CsLi2Br3 (Pbcn) by r²SCAN+rVV10 shifted to the HSE06 gap → onset of direct absorption at 1 per μm 5.86 eV, calculated onset above band gap 0.10 eV, onset of direct absorption at 10 per μm 6.83 eV, direct absorption at 589 nm 0.00 per μm, efficiency of an ideal solar cell 0.5 μm thick by direct absorption 0.0 %
Sr10Fe5WMo4O30 (P-1) by r²SCAN+U → energy above hull 1 meV/atom, density 5.91 g/cm³
Ba3Er2O5Cl2 (I4/mmm) by DFT-r2SCAN → shear modulus 37.0 GPa, Young's modulus 95.2 GPa, Poisson ratio 0.29, density 6.24 g/cm³, hydrostatic bulk modulus 70.8 GPa, universal anisotropy index 0.75
zinc indate (P4122) by DFT-HSE06 → calculated least direct gap 2.33 eV, calculated band gap with spin-orbit coupling 2.33 eV
InAl2Sb3 (Cc) by r²SCAN+rVV10 → shear modulus 29 GPa, Young's modulus 73 GPa
AgCuPdSn (Pmmm) by r²SCAN+rVV10 → volume 16.0 Å³ per atom
TiCr2 contact on AlGaN2(000-1) by DFT-r2SCAN → interface energy 0.03 J/m²
Ga4Se3STe2 (Cm) by DFT-HSE06 → volume 28.5 Å³ per atom
TaMoNi6 (Pmm2) by DFT-r2SCAN → magnetic moment 0.00 μB per atom
Pt on CdTe(110) by r²SCAN with HSE06 band edges (remark: this method failed a lab check: a barrier's change between two contacts on one III–V crystal; this method failed a lab check: a barrier's change between two nitrides or other such compounds on Si or Ge) → electron barrier 0.121 eV, hole barrier 1.12 eV; vs experiment: Pt on CdTe: Schottky barrier for electrons 0.76 eV (300 K), Schottky barrier for holes 1.03 eV
TlDyS2 (R-3m), free holes by DFT-HSE06 → Seebeck coefficient at 600 K (doping 1e+18 per cm³) 457 μV/K, Seebeck coefficient at 600 K (doping 1e+19 per cm³) 264 μV/K, Seebeck coefficient at 600 K (doping 1e+20 per cm³) 102 μV/K
Ra3Mn2RuO9 (R3m) by r²SCAN+U → electron mass (in the ab plane) 32 m_e
Zr2ZnGa3 (R-3m) by DFT-r2SCAN → field gradient Vzz (Zr) -1.45 ×10²¹ V/m², field gradient's asymmetry (Zr) 0.00, quadrupole coupling size (Zr) 6.18 MHz, highest NQR line (Zr) 1.86 MHz, field gradient Vzz (Zn) 2.70 ×10²¹ V/m², field gradient's asymmetry (Zn) 0.00
La3CuAl3Ge2 (P-62m) by DFT-HSE06 → formation energy -0.69 eV per atom
palladium diantimonide (Pnnm), +2.4% uniaxial strain along [010] by DFT-HSE06 → density of states within about 0.2 eV of the Fermi level 0.378 states/eV per atom, energy relative to the unstrained cell 6.846 meV/atom, uniaxial stress, positive in tension 3.498 GPa
ZrMoN2 (P-6) by rev-vdW-DF2 → formation energy -1.21 eV per atom